Calculated properties

| compound | symmetry | system | functional | result |
|---|---|---|---|---|
| Sr3IrGe3 | Cmcm | - | r²SCAN | interband imaginary permittivity ε″ at 3 eV 10; interband imaginary permittivity ε″ at 5 eV 6.7 |
| Tl2MnAs2S5 | Cmce | - | r²SCAN | number of electrons in occupied 6s states per Tl atom 1.9; mean energy of the filled thallium 6s states measured from the valence band edge -4.69 eV; number of electrons in occupied 6p states per Tl atom 1.0; number of electrons in occupied 3d states per Mn atom 5.3; mean energy of the filled manganese 3d states measured from the valence band edge -2.66 eV; number of electrons in occupied 4s states per As atom 1.7 |
| Ba4Ge2O | P21/m | - | r²SCAN | EFG Vzz (O) -1.11 ×10²¹ V/m²; EFG asymmetry (O) 0.28; abs(CQ) for O 0.690 MHz; max. NQR freq. (O) 0.204 MHz |
| 3R-MoSe2 | - | - | r²SCAN | large-polaron binding energy for holes 1 meV; binding energy Eb of the Frohlich electron polaron 1 meV |
| Sr2AlSn2 | Ibam | - | r²SCAN | interband imaginary permittivity ε″ at 0.5 eV 21; interband imaginary permittivity ε″ at 0.75 eV 20; interband imaginary permittivity ε″ at 1 eV 8.3; interband imaginary permittivity ε″ at 1.25 eV 6.5; interband imaginary permittivity ε″ at 1.5 eV 9.4; interband imaginary permittivity ε″ at 2 eV 10 |
| CuGaZn | P4/nmm | - | PET-MAD-S 1.6 (machine-learned potential) | C44 11.36 GPa; Poisson's ratio (Voigt–Reuss–Hill average) 0.429; longitudinal wave speed cL in a polycrystal 3.785 km/s; polycrystalline transverse sound velocity 1.334 km/s; elastic-constant Debye temperature TD 180.0 K |
| MgSc2Hf | P4/mmm | - | PET-MAD-S 1.6 (machine-learned potential) | C44 46.75 GPa; Poisson's ratio (Voigt–Reuss–Hill average) 0.289; longitudinal wave speed cL in a polycrystal 4.175 km/s; polycrystalline transverse sound velocity 2.275 km/s; elastic-constant Debye temperature TD 263.1 K |
| CuS2 | R-3m | - | r²SCAN | Cu-3d N(EF) per eV per Cu atom 0.34; S-3p N(EF) per eV per S atom 0.43 |
| Ca2Ni | I4/mcm | - | PET-OMat-S (machine-learned potential) | C44 15.04 GPa; Poisson's ratio (Voigt–Reuss–Hill average) 0.272; longitudinal wave speed cL in a polycrystal 4.482 km/s; polycrystalline transverse sound velocity 2.507 km/s; elastic-constant Debye temperature TD 281.4 K |
| La4In5 | P63/mcm | - | r²SCAN | formation energy -0.56 eV per atom |
| Mg2PdAgAu4 | P4/mmm | - | r²SCAN | number of electrons in occupied 4d states per Pd atom 9.6; mean energy of the filled palladium 4d states measured from the Fermi level -2.55 eV; number of electrons in occupied 4d states per Ag atom 9.9; mean energy of the filled silver 4d states measured from the Fermi level -5.10 eV; number of electrons in occupied 5d states per Au atom 9.8; mean energy of the filled gold 5d states measured from the Fermi level -4.76 eV |
| (11-20)-oriented Y5N surface | R-3m | 6.9 Å thin film | HSE06 | WF 3.01 eV |
| NiAs-type MoN | P63/mmc | N 1s core electrons, reference: TiN, in space group 225 | r²SCAN | binding energy relative to the Fermi level 397.56 eV; core-level shift 0.39 eV; initial-state contribution to the binding energy shift 0.59 eV; final-state screening contribution to the chemical shift -0.20 eV |
| Nb2Ta3 | C2/m | - | mBEEF | density of states N(E) averaged over approximately EF ± 0.2 eV 1.367 states/eV per atom |
| B1 CaPo | - | for T = 600 K | r2SCAN+rVV10 | phonon frequency below which 50% of the heat is carried for a grain size of 100 nm 50 cm^-1; phonon frequency below which 90% of the heat is carried for a grain size of 100 nm 70 cm^-1 |
| Sc8C3N | R-3m | - | r²SCAN | average volume per atom 17.2 Å3/atom |
| Cs2NpPu2Se6 | C2/m | - | r2SCAN+rVV10 | formation energy -1.78 eV per atom |
| CuAuSn | I4/mmm | (001)-plane biaxial strain: +2% | HSE06 | calculated bandgap energy 0.00 eV |
| (111)-oriented PbIn8O8 surface | Fm-3m | - | PBEsol | WF 4.17 eV |
| ZrTiWS7 | P1 | - | r2SCAN+rVV10 | formation energy -1.25 eV per atom |
| La2P4O13 | C2/c | - | r²SCAN | ΔE(VB1–VB2) 0.00 eV |
| RbIn2CrBr6 | P21/c | - | r2SCAN+U+rVV10 | NN Cr–Br separation 2.52 angstrom; NN In–Br separation 3.14 angstrom; NN Rb–Br separation 3.35 angstrom |
| TiW | Imma | - | HSE06 | average volume per atom 16.1 Å3/atom |
| TlS3Br | P-1 | - | HSE06 | calculated minimum vertical gap between the valence and conduction bands 2.53 eV; calculated band gap in the presence of spin-orbit coupling 2.37 eV; calculated direct band gap with SOC 2.52 eV |